crystal & space group & functional & result \\
\hline
IrNi2PdSi2 & P4mm & r2SCAN meta-GGA & Ni–Si nearest-neighbor distance 2.30 Å; Pd–Si nearest-neighbor distance 2.36 Å; Ir–Si nearest-neighbor distance 2.37 Å \\
CdO6Sr2Tc & P-1 & r2SCAN meta-GGA & Tc–O nearest-neighbor distance 1.88 Å; Cd–O nearest-neighbor distance 2.24 Å; Sr–O nearest-neighbor distance 2.51 Å \\
C11H9F3N2O3 & P-1 & r2SCAN+rVV10 & C–H nearest-neighbor distance 1.08 Å; O–N nearest-neighbor distance 1.23 Å; C–N nearest-neighbor distance 1.28 Å; C–F nearest-neighbor distance 1.34 Å; C–O nearest-neighbor distance 1.36 Å; shortest C–C distance 1.38 Å \\
In2Sn2Te5 & C2/m & r2SCAN+rVV10 & In–Te nearest-neighbor distance 2.74 Å; Sn–Te nearest-neighbor distance 2.99 Å \\